Formula	Space group	Method	Remark	Result
VW₂Ir₃	Pmmm	DFT (r2SCAN)	-	elastic constant (C11) 682 GPa; elastic constant (C12) 226 GPa; elastic constant (C13) 105 GPa; elastic constant (C22) 578 GPa; elastic constant (C23) 227 GPa; elastic constant (C33) 677 GPa
Ca4PNSe	Cmcm	DFT (r2SCAN)	-	elastic constant (C11) 112 GPa; elastic constant (C12) 28.0 GPa; elastic constant (C13) 37.8 GPa; elastic constant (C22) 129 GPa; elastic constant (C23) 29.7 GPa; elastic constant (C33) 111 GPa
La9In4	I4/m	DFT (r2SCAN)	-	elastic constant (C11) 52.1 GPa; elastic constant (C12) 41.5 GPa; elastic constant (C13) 27.0 GPa; elastic constant (C33) 43.8 GPa; elastic constant (C44) 20.5 GPa; elastic constant (C66) 22.3 GPa
EuNiSi₂	Cmcm	DFT (r2SCAN)	-	elastic constant (C11) 168 GPa; elastic constant (C12) 64.5 GPa; elastic constant (C13) 42.9 GPa; elastic constant (C22) 183 GPa; elastic constant (C23) 82.7 GPa; elastic constant (C33) 214 GPa
La₂Pd₄Pt₂Ge	I4/mmm	DFT (r2SCAN)	elastically unstable	elastic constant (C11) 130 GPa; elastic constant (C12) 156 GPa; elastic constant (C13) 102 GPa; elastic constant (C33) 192 GPa; elastic constant (C44) -19.8 GPa; elastic constant (C66) 40.4 GPa
K₃TaTeSe₃	R3m	r2SCAN+rVV10	-	elastic constant (C11) 24.8 GPa; elastic constant (C12) 13.5 GPa; elastic constant (C13) 15.5 GPa; elastic constant (C33) 28.1 GPa; elastic constant (C44) 14.8 GPa; elastic constant (C14) -2.4 GPa
Zn₃(AsO₄)₂·4H₂O	P1̄	DFT (r2SCAN)	-	elastic constant (C24) -6.0 GPa; elastic constant (C25) 10.1 GPa; elastic constant (C26) -4.3 GPa; elastic constant (C34) -7.0 GPa; elastic constant (C35) 7.8 GPa; elastic constant (C36) -4.9 GPa
PtF₄	Fdd2	DFT (r2SCAN)	-	elastic constant (C11) 82.7 GPa; elastic constant (C12) 53.4 GPa; elastic constant (C13) 25.9 GPa; elastic constant (C22) 92.8 GPa; elastic constant (C23) 31.9 GPa; elastic constant (C33) 38.1 GPa
Ni₂Pd₄P₃	Amm2	DFT (r2SCAN)	-	elastic constant (C44) 46.3 GPa; elastic constant (C55) 9.1 GPa; elastic constant (C66) 39.9 GPa
Tm₂Te₅	Cmcm	r2SCAN+rVV10	-	elastic constant (C11) 105 GPa; elastic constant (C12) 15.4 GPa; elastic constant (C13) 73.8 GPa; elastic constant (C22) 77.8 GPa; elastic constant (C23) 16.0 GPa; elastic constant (C33) 105 GPa
PdAuO₂	C2/m	DFT (r2SCAN)	-	elastic constant (C46) -1.3 GPa
Ag₃Ge₅P₆	I4̄3m	DFT (r2SCAN)	-	elastic constant (C11) 110 GPa; elastic constant (C12) 55.2 GPa; elastic constant (C44) 53.1 GPa